Pd8Al7Ir (P1), middle pair by HISS (remark: doubtful: it includes the strain energy of another functional's geometry) => pair interaction energy (negative = attractive) -0.509 eV